r2SCAN predicts that monoclinic Sc₄Mg₅Ni₂ (P2/m, monoclinic) has a 3d-projected electron count per Sc site in the occupied bands of 2.1, a centroid of the occupied Sc 3d PDOS (EF = 0) of -1.53 eV, a 3d-projected electron count per Ni site in the occupied bands of 8.9 and a centroid of the occupied Ni 3d PDOS (EF = 0) of -2.28 eV.
r2SCAN with spin–orbit coupling gives electrons in Na2PdSe2 (Cmc21) (remark: The undoped crystal's own electrons and holes change the coefficient by 10 μV/K or more up to 10¹⁹ per cm³ at 900 K, and the second set's often at heavier doping and lower temperature too. Those values hang on the gap, and on giving electrons and holes the same relaxation time. r2SCAN usually makes a gap too narrow. HSE06 gives these bands a gap of 1.54 eV) a Seebeck coefficient at room temperature and a carrier concentration of 1e+18 cm⁻³ of -576 μV/K, a Seebeck coefficient at room temperature and a carrier concentration of 1e+19 cm⁻³ of -379 μV/K, a Seebeck coefficient at room temperature and a carrier concentration of 1e+20 cm⁻³ of -186 μV/K and a Seebeck coefficient at room temperature and a carrier concentration of 1e+21 cm⁻³ of -50 μV/K.
r2SCAN+rVV10 predicts that a-Ta-Ge-Si-Nb-O (cation ratio Ta:Ge:Si:Nb = 31:30:24:15) (remark: a learned potential made the glass; the cells have voids; this method failed its lab check; its conductivities tend to be low) has an Allen-Feldman thermal conductivity at 600 K of 0.722 W m-1 K-1.
r2SCAN+U+rVV10 gives orthorhombic HgMnGeO₄ (Pnma, orthorhombic) a density ρ of 7.44 g cm⁻³.